Hf6PtSn (R-3) was studied in GGA-PBEsol, where its density of states within about 0.4 eV of the Fermi level equals 0.939 states/eV per atom and its energy relative to the P-3 order equals 31.07 meV/atom.